Within DFT-r2SCAN, cubic caesium aluminate in Fd$\bar{3}$m is found to have a total magnetization of 0.00 μB per formula unit.
orthorhombic K$_{2}$Na$_{2}$Ca$_{2}$Hg$_{2}$BiSbAs$_{2}$ in Pmn2$_{1}$ was studied in DFT-r2SCAN, where its total magnetization equals 0.00 μB per formula unit.
orthorhombic ScNi in Cmcm was studied in DFT-r2SCAN, where its total magnetization equals 0.00 μB per formula unit.
tetragonal MnPtNi$_{6}$ in P4/mmm was studied in DFT (LDA) (remark: another spin order may be lower), where its total magnetization equals 6.77 μB per formula unit.
Within DFT-r2SCAN, monoclinic Cs$_{5}$Ca$_{10}$Br$_{2}$Cl$_{2}$F$_{21}$ in C2/m is found to have a total magnetization of 0.00 μB per formula unit.
AgGe2Te3 in P-1 was studied in r2SCAN+rVV10, where its total magnetization equals 0.00 μB per formula unit.
Within DFT-r2SCAN, orthorhombic Y$_{3}$MgIn in Cmcm (remark: the magnetic order is undecided) is found to have a total magnetization of 1.23 μB per formula unit.
Sc2WCoOs4B2 in P2/m was studied in DFT-r2SCAN, where its total magnetization equals 0.00 μB per formula unit.
Rb2AgCl in Cmcm was studied in DFT-r2SCAN, where its total magnetization equals 0.00 μB per formula unit.
RbCl2F in P4/mmm was studied in r2SCAN+rVV10, where its total magnetization equals 0.00 μB per formula unit.
Within DFT-r2SCAN, orthorhombic LiGdTi$_{2}$O$_{6}$ in Cmc2$_{1}$ is found to have a total magnetization of 0.00 μB per formula unit.
Within DFT-r2SCAN, monoclinic Y$_{15}$GaGe$_{16}$O$_{56}$ in Cm is found to have a total magnetization of 0.00 μB per formula unit.
Within DFT-r2SCAN, tetragonal Ta$_{3}$VMn$_{2}$ in P4/mmm is found to have a total magnetization of 0.00 μB per formula unit.
Within DFT-r2SCAN, monoclinic Zr$_{8}$C$_{4}$O$_{3}$ in C2/m is found to have a total magnetization of 0.00 μB per formula unit.
Within DFT-r2SCAN, monoclinic MgHg$_{2}$Te$_{3}$ in Cc is found to have a total magnetization of 0.00 μB per formula unit.
trigonal Na$_{2}$Ra$_{3}$HgAs$_{2}$S$_{2}$ in P$\bar{3}$m1 was studied in r2SCANh, where its total magnetization equals 0.00 μB per formula unit.